Formula, Space group, Case, Functional, Remark, Result
Ge4 Ni17 Se4, "P4mm, no. 99", -, r²SCAN+rVV10, -, E_f -0.28 eV/atom
Ga2 Se3, "I4_1md, no. 109", T = 600 K, r²SCAN+rVV10, -, cubic-to-harmonic force ratio in percent at classical thermal displacements 26; % of heat-carrying phonon scattering from 4ph processes 34; coherences' conductivity κC as a percentage of total lattice thermal conductivity 11
Cu2 Mg1 Y2, "Immm, no. 71", -, r2SCAN meta-GGA, -, yttrium 4d density of states at the Fermi energy per eV per yttrium atom 1.07; copper 3d density of states at the Fermi energy per eV per copper atom 0.087
C5 Nb5 Zr1, "C2/m, no. 12", "(010) facet, C5 Nb5 Zr1-terminated, with C5 Nb5 Zr1 beneath", r2SCAN meta-GGA, -, workfunction 3.59 eV
V5CrFe2, I4/mmm, -, r2SCAN meta-GGA, -, V 3d electron count per atom (filled states) 4.0; barycentre of the filled part of the V 3d band referenced to the Fermi energy -1.71 eV; Cr 3d electron count per atom (filled states) 5.2; barycentre of the filled part of the Cr 3d band referenced to the Fermi energy -1.75 eV; Fe 3d electron count per atom (filled states) 6.8; barycentre of the filled part of the Fe 3d band referenced to the Fermi energy -2.65 eV
Hg4Se3S, Pmn21, -, "r²SCAN+rVV10, with independent particles", -, imaginary refractive index k of the film at 248 nm 1.26; index of refraction of the film at 248 nm 1.76
H4 Pt1 Sr1, "Immm, no. 71", "(001) facet, 14.0 Å thick", HSE06 hybrid DFT, -, theoretical E_gap 2.81 eV
Ni1 Sc6 Te2, "P-62m, no. 189", -, r2SCAN meta-GGA, -, E_f -0.74 eV/atom
F6 Ga1 K2 Tl1, "R-3, no. 148", -, r2SCAN meta-GGA, -, K 3p electron count per atom (filled states) 6.0; VBM-referenced center of mass of the occupied K 3p partial DOS -11.03 eV; Tl 6s electron count per atom (filled states) 1.8; VBM-referenced center of mass of the occupied Tl 6s partial DOS -1.88 eV; Tl 6p electron count per atom (filled states) 0.4; VBM-referenced center of mass of the occupied Tl 6p partial DOS -2.95 eV
Cs2Li2GeO4, P-1, -, r2SCAN meta-GGA, -, frequency of the strongest IR mode 630 cm^-1; IIR of the strongest band 630 km/mol; total IR intensity 3945 km/mol; highest polar LO phonon frequency 775 cm^-1
Cl1 In1 Se1, "P2_1/c, no. 14", -, r²SCAN+rVV10, -, electric field gradient (EFG) Vzz at chlorine nuclei -3.86 ×10²¹ V/m²; (Vxx − Vyy)/Vzz at the Cl site 0.94; magnitude of CQ(Cl) 7.63 MHz; frequency of the uppermost Cl NQR line 4.34 MHz
ordered Sb2Se2.25S0.75, "P-1, no. 2", "(01-1) facet, terminated by 2 Se, with 2 Se beneath, from the bulk band edges", r²SCAN+rVV10, -, surface ionisation energy 5.80 eV
Ba3 Ni1 O9 Sb2, "P-3m1, no. 164", "Sb-site Bi (Bi_Sb), 1/4 substitution", PBEsol+DMFT, -, largest screened d-shell local moment in the paramagnetic phase 1.862 μB; max. instantaneous d moment 1.900 μB
F10 Nb1 Sb1, "P-1, no. 2", "(010) facet, F-terminated, with F and F beneath", r²SCAN+rVV10, -, mean of the two principal surface stresses (tension positive) 0.0 N/m
Ag2 S3, "Fdd2, no. 43", -, DFT (PBEsol), -, shear modulus (VRH average) 7.71 GPa; polycrystalline Young's modulus (Hill) 20.97 GPa; Hill-averaged Poisson ratio 0.360; longitudinal acoustic velocity (polycrystalline average) 2.754 km/s; S-wave velocity of the polycrystalline material 1.288 km/s
a-ZrO2, -, "Zr-site Ir (Ir_Zr), ⟨…⟩ over sites", HSE06 hybrid DFT, this method missed its lab check; a learned potential made the glass; only 2 of 6 sites gave a value, "vertical (Franck–Condon) -1 → -2 transition level above the VBM 4.05 eV; vertical defect level below Ec, charge state -1 to -2 1.21 eV"